First-principles data

Sc3SbTe2 (Immm)
functional: r²SCAN
total magnetic moment: 0.00 μB/formula unit

Sr4N2Cl5 (Immm, no. 71)
functional: r2SCAN+rVV10
total magnetic moment: 0.00 μB/formula unit

Y2HgS4 (Fd-3m, no. 227)
functional: r²SCAN
total magnetic moment: 0.00 μB/formula unit

Ni2CuC2 (P-3m1, no. 164)
functional: r²SCAN
remark: the magnetic order is undecided
total magnetic moment: 1.38 μB/formula unit

RhPd12Pt3 (P4/mmm, no. 123)
functional: r²SCAN
total magnetic moment: 6.82 μB/formula unit

L10 NiFe (P4/mmm, no. 123)
functional: PW91
total magnetic moment: 3.27 μB/formula unit

Y3Cu5 (Pnma, no. 62)
functional: r²SCAN
total magnetic moment: 0.00 μB/formula unit

InMoO3 (R3c, no. 161)
functional: r2SCAN+U
remark: the magnetic order is undecided
total magnetic moment: 3.0 μB/formula unit

InSe (R-3m)
functional: r2SCAN+rVV10
total magnetic moment: 0.00 μB/formula unit

Zr5Ge3 (P63/mcm)
functional: r2SCAN+rVV10
total magnetic moment: 0.00 μB/formula unit

Zn2SiSe4 (I-4, no. 82)
functional: r2SCAN+rVV10
total magnetic moment: 0.00 μB/formula unit

Mg2Fe7O12 (C2/c, no. 15)
functional: r2SCAN+U
total magnetic moment: 4.00 μB/formula unit

K2Au2Zn (I4/mmm, no. 139)
functional: r²SCAN
total magnetic moment: 0.00 μB/formula unit

Pt3PdNi4 (Pmm2, no. 25)
functional: GGA-PBEsol
remark: another spin order may be lower
total magnetic moment: 3.89 μB/formula unit

Ag2PdI6 (C2/m)
functional: r2SCAN+rVV10
total magnetic moment: 0.00 μB/formula unit

Mn2C (Pnnm)
functional: WC
total magnetic moment: 2.76 μB/formula unit